At the r²SCAN+rVV10 level, Sn$_5$Te$_6$ (R$\bar{3}$m) shows a free path beyond which half of the heat is carried at 300 K by the Boltzmann equation in r2SCAN of 17.3 nm and a share of the heat-carrying phonons' scattering that is by four-phonon collisions at 300 K by the Boltzmann equation in r2SCAN of 10.1 %.
At the r2SCAN level, Ba3Ta4O12 (Im-3m) shows a free path beyond which half of the heat is carried at 300 K by the Boltzmann equation in r2SCAN of 34.6 nm and a share of the heat-carrying phonons' scattering that is by four-phonon collisions at 300 K by the Boltzmann equation in r2SCAN of 3.8 %.
At the r2SCAN level, CaAl2O4 (P21/c) shows a free path beyond which half of the heat is carried at 300 K by the Boltzmann equation in r2SCAN of 12.6 nm and a share of the heat-carrying phonons' scattering that is by four-phonon collisions at 300 K by the Boltzmann equation in r2SCAN of 13.7 %.
At the r2SCAN level, In$_2$Ba$_6$O (P2$_1$/c) shows a free path beyond which half of the heat is carried at 300 K by the Boltzmann equation in r2SCAN of 2.3 nm and a share of the heat-carrying phonons' scattering that is by four-phonon collisions at 300 K by the Boltzmann equation in r2SCAN of 20.1 %.